Simulation summary

According to r2SCAN meta-GGA, tetragonal intermetallic La5In4Sn (P4/mmm) has a density of states at the Fermi level of 0.68 per eV per atom.
At the r2SCAN meta-GGA level, tetragonal intermetallic La2Pd5Ag (I4/mmm) shows a density of states at the Fermi level of 0.15 per eV per atom.
According to r2SCAN meta-GGA, tetragonal intermetallic Y4Mg5 (I4/mmm) has a density of states at the Fermi level of 0.62 per eV per atom.
According to r2SCAN meta-GGA, tetragonal intermetallic BaAg12 (I4/mmm) has a density of states at the Fermi level of 0.27 per eV per atom.
At the r2SCAN meta-GGA level, tetragonal intermetallic Ca2MnIr3Ga4 (P-4m2) shows a density of states at the Fermi level of 0.46 per eV per atom.
According to r2SCAN meta-GGA, rhombohedral intermetallic Y4Mg (R-3m) has a density of states at the Fermi level of 0.79 per eV per atom.
At the r2SCAN meta-GGA level, monoclinic intermetallic LaCo2Sn2 (C2/m) shows a density of states at the Fermi level of 0.52 per eV per atom.
According to r2SCAN meta-GGA, Sm2ReC2 (Pnma) has a density of states at the Fermi level of 0.37 per eV per atom.
At the r2SCAN meta-GGA level, Sr2Zn3GaGe4 (P-4m2) shows a density of states at the Fermi level of 0.16 per eV per atom.
At the r2SCAN meta-GGA level, trigonal ZrTaC (zirconium tantalum carbide) (P3m1) shows a density of states at the Fermi level of 0.55 per eV per atom.
According to r2SCAN meta-GGA, tetragonal intermetallic RhPb2 (I4/mcm) has a density of states at the Fermi level of 0.49 per eV per atom.
According to r2SCAN meta-GGA, orthorhombic Mg2Co5B4 (magnesium cobalt boride) (Fmmm) has a density of states at the Fermi level of 0.23 per eV per atom.
At the r2SCAN+rVV10 level, HgIBr3 (C2/m) shows a density of states at the Fermi level of 0.11 per eV per atom.
At the r2SCAN meta-GGA level, hexagonal Sr5Al5Si (strontium aluminum silicide) (P-6m2) shows a density of states at the Fermi level of 0.36 per eV per atom.
At the r2SCAN meta-GGA level, tetragonal YNiRu2B (yttrium nickel ruthenium boride) (P4/mmm) shows a density of states at the Fermi level of 0.66 per eV per atom.
At the r2SCAN meta-GGA level, NbPd6Sn (P4/mmm) shows a density of states at the Fermi level of 0.51 per eV per atom.
At the r2SCAN meta-GGA level, monoclinic LaMnSi2 (lanthanum manganese silicide) (P2_1/m) shows a density of states at the Fermi level of 0.47 per eV per atom.
At the r2SCAN meta-GGA level, Ni2PtSn (Fm-3m) shows a density of states at the Fermi level of 0.55 per eV per atom.
At the r2SCAN meta-GGA level, Ba3RuO7 (P4/mbm) shows a density of states at the Fermi level of 0.18 per eV per atom.
According to r2SCAN meta-GGA, orthorhombic Ag3Te2Se (Immm) has a density of states at the Fermi level of 0.54 per eV per atom.
At the r2SCAN meta-GGA level, monoclinic AgZnSb (silver zinc antimonide) (C2/m) shows a density of states at the Fermi level of 0.11 per eV per atom.
According to r2SCAN meta-GGA, hexagonal AuGe (gold germanide) (P6_3/mmc) has a density of states at the Fermi level of 0.32 per eV per atom.
According to r2SCAN meta-GGA, rhombohedral intermetallic La3Pt7Cu2 (R-3m) has a density of states at the Fermi level of 0.54 per eV per atom.
At the r2SCAN meta-GGA level, monoclinic Ba2Pt2Ge (barium platinum germanide) (C2/c) shows a density of states at the Fermi level of 0.44 per eV per atom.
At the r2SCAN+rVV10 level, hexagonal La2Tc2Cl (lanthanum technetium chloride) (P6_3/mmc) shows a density of states at the Fermi level of 0.43 per eV per atom.
At the r2SCAN meta-GGA level, tetragonal intermetallic Y3MgPd12 (P4/mmm) shows a density of states at the Fermi level of 0.65 per eV per atom.
At the r2SCAN meta-GGA level, YScFe4B4 (P4/mmm) shows a density of states at the Fermi level of 0.34 per eV per atom.
At the r2SCAN+U+rVV10 level, trigonal Cs3Ag2MnBr9 (cesium silver manganese bromide) (P-3m1) shows a density of states at the Fermi level of 0.27 per eV per atom.
At the r2SCAN meta-GGA level, PdCu2 (C2/m) shows a density of states at the Fermi level of 0.31 per eV per atom.
At the r2SCAN meta-GGA level, tetragonal intermetallic Hf2Nb2Pd (I4/mmm) shows a density of states at the Fermi level of 0.81 per eV per atom.
According to r2SCAN meta-GGA, SrNiIn (Pnma) has a density of states at the Fermi level of 0.61 per eV per atom.
At the r2SCAN meta-GGA level, Cr2Ni6Ru (C2/m) shows a density of states at the Fermi level of 1.06 per eV per atom.